First-principles data

The (001) surface of HfNb2C2 (Immm) (top layer a half-occupied layer of Hf, then C) was studied in r2SCAN, where its tensile surface stress averaged over directions equals 1.0 N/m.

Within r2SCAN, the (100) surface of LaAuAl (Pnma) (top layer Au, then Al) is found to have a tensile surface stress averaged over directions of 0.4 N/m.

The (201) surface of Y4Co2InGe4 (C2/m) (top layer Y, then Ge) was studied in r2SCAN, where its tensile surface stress averaged over directions equals 1.0 N/m.

The (40-1) surface of C4H5LiO2 (C2/c) (ending in H (out of H2C) over HC (out of H2C) and LiH2C2O) was studied in r2SCAN+rVV10, where its tensile surface stress averaged over directions equals -0.1 N/m.